DFT results

TaNbO2N2 (space group C2/m) by evGW0 from r2SCAN => lowest direct quasiparticle bandgap at the evGW₀ level 3.27 eV
KLi2As (space group Pmmn) by evGW0 from r2SCAN => lowest direct quasiparticle bandgap at the evGW₀ level 2.04 eV
YF3 (space group P-3c1) by evGW0 from r2SCAN => lowest direct quasiparticle bandgap at the evGW₀ level 12.64 eV